First-principles data

S1 Ta2 Te2 (P21/m, #11)
functional: r2SCAN
unit cell volume: 228.2 Å³
number of formula units Z: 2

Bi2 Cu1 O6 Ti1 (P21/c, #14)
functional: r²SCAN+U
unit cell volume (20 atoms): 245.8 Å³

double perovskite Sr2CaWO6 (P21/c, #14)
functional: AM05
unit cell volume (Z = 2): 275.4 Å³

Fe17 O18 (P-1, #2)
functional: r²SCAN+U
unit cell volume (35 atoms): 362.2 Å³

As1 Bi3 Ga4 (I-42m, #121)
functional: HSE06
unit cell volume: 471.9 Å³
number of formula units Z: 2

Co2 Si1 Zn1 (Fm-3m, #225)
functional: r2SCAN
unit cell volume (Z = 4): 173.1 Å³

copper aluminum diselenide (R3m, #160)
functional: r2SCAN
unit cell volume (hexagonal axes, Z = 3): 262.0 Å³

aluminum antimonide
functional: PBEsol
unit cell volume (Z = 4): 232.9 Å³

aluminum (Pm-3n, #223)
functional: LDA
unit cell volume: 128.1 Å³
number of atoms in the cell: 8

Ba2SrZr3O9 (P-3m1)
functional: PBE
unit cell volume (Z = 1): 224.8 Å³

germanium-III
functional: SevenNet-0 (machine-learned potential)
unit cell volume (12 atoms): 257.4 Å³

Ge1 N8 Si4 Zr1 (F-43m, #216)
functional: PBE
unit cell volume: 541.5 Å³
number of atoms in the cell: 56
volume per atom: 9.670 Å³

B3 Ce1 Ru6 (P-6, #174)
functional: r2SCAN
unit cell volume (Z = 1): 130.7 Å³

Ge1 In2 N4 Sn1 (I-42m, #121)
functional: HSE06
unit cell volume (16 atoms): 240.1 Å³

Ti3MoCu2 (P4/mmm)
functional: EAM (force field)
remark: doubtful: it relaxed to a cell whose proportions differ from the given one's by over 8%
unit cell volume: 92.49 Å³
number of formula units Z: 1

TaWIrNi5 (Amm2)
functional: MACE-MPA-0 (machine-learned potential)
unit cell volume: 202.3 Å³
number of formula units Z: 2
volume per atom: 12.64 Å³

delta-AuSn
functional: SG4
unit cell volume (Z = 2): 89.57 Å³

Ba5 Ca3 Cd2 (P1, #1)
functional: PBEsol
unit cell volume: 430.8 Å³
number of formula units Z: 1
volume per atom: 43.08 Å³

Ag3Cl2F (I4/mmm)
functional: r2SCAN
unit cell volume: 231.1 Å³
number of atoms in the cell: 12

B2 O6 Ta1 Tl1 (R-3c, #167)
functional: r2SCAN
unit cell volume (hexagonal axes): 789.6 Å³
number of formula units Z: 6

NbNiGe (P4/nmm)
functional: PBEsol
unit cell volume (6 atoms): 84.21 Å³

Hf2 O6 Sn1 (P-31m, #162)
functional: PBEsol
unit cell volume: 109.0 Å³
number of atoms in the cell: 9

ZrNbV4 (F-43m)
functional: WC
unit cell volume: 368.7 Å³
number of formula units Z: 4

Pd10 Sn5 Tm2 Zr3 (R-3m, #166)
functional: PBE
unit cell volume (hexagonal axes): 1120 Å³
number of formula units Z: 3